We ran r²SCAN+U on ZnVO3 (C2/c) (remark: the magnetic order is undecided) and found that its magnetic moment is 1.0 μB per formula unit.

We ran r²SCAN on tetragonal Co2 Ga2 Zn1 (P4/mbm) and found that its magnetic moment is 1.8 μB per formula unit.

We ran r²SCAN+rVV10 on Mg2CdSb2 (P42/nmc) and found that its magnetic moment is 0.00 μB per formula unit.

We ran r²SCAN on tetragonal Al4 Cr3 Fe1 (P4/mmm) (remark: not the ground state) and found that its magnetic moment is 10.47 μB per formula unit.